First-principles data

| crystal | space group | method | R at λ = 450 nm [%] | R at λ = 550 nm [%] | R at λ = 633 nm [%] | R at λ = 650 nm [%] |
|---|---|---|---|---|---|---|
| Ca₃Pd₄Zn₂ | C2/m | r²SCAN | 46 | 53 | 56 | 56 |
| Sc₃Ni₈Zn | R3m | r²SCAN | 54 | 58 | 66 | 68 |
| Sr₂Mg₆Al₃ | P6̄2m | r²SCAN | 61 | 57 | 59 | 60 |
| ZrNiGe | Pnma | r²SCAN | 48 | 47 | 51 | 51 |
| BaCu₉Ge₄ | I4/mcm | r²SCAN | 53 | 65 | 64 | 63 |
| La₄PdSe₂S | P2/m | r2SCAN+rVV10 | 23 | 26 | 26 | 33 |
| Sc₃Mg₂Ru | Cmmm | r²SCAN | 49 | 55 | 56 | 56 |
| Y₂IrSi | P2₁/m | r²SCAN | 39 | 44 | 52 | 53 |